Computed values

According to r2SCAN, Zn5Ga (space group P-62m) has a unit-cell volume of 92.16 Å³ and a number of formula units Z of 1.

At the PBEsol level, In2ScAlO6 (space group R-3) shows a unit-cell volume (hexagonal axes, 30 atoms) of 335.5 Å³.

According to r2SCAN, MoRu2 (space group I4/mmm) has a unit-cell volume (Z = 2) of 85.60 Å³.

At the PBE level, hafnium titanate (space group C2/m) shows a unit-cell volume (24 atoms) of 322.0 Å³ and a volume per atom of 13.41 Å³.

At the r2SCAN+rVV10 level, KInO2 (space group R-3m) shows a unit-cell volume (hexagonal axes, 12 atoms) of 171.5 Å³.

At the r2SCAN+rVV10 level, Ag2CdSiTeSe3 (space group Cm) shows a unit-cell volume (16 atoms) of 424.6 Å³.

At the PBEsol level, InAlS2 (space group C2/m) shows a unit-cell volume of 394.4 Å³ and a number of atoms in the cell of 16.

According to r2SCAN+rVV10, Sn3Br5Cl (space group Cmmm) has a unit-cell volume (Z = 4) of 1259 Å³.